First-principles data

Calculations on Sc2NiGa8 in #123 with DFT (r2SCAN) yield a heat of formation of -0.5 eV/atom.
With hybrid DFT (HSE06), we obtain for SrYAgSe3 in #11 (remark: doubtful: it includes the strain energy of another functional's geometry) a heat of formation of -1.7 eV/atom.